{"formula": "ScMg3AlO6", "sg": "R3m", "xc": "PBEsol", "unit cell volume (hexagonal axes, Z = 3) [Å³]": 368.7}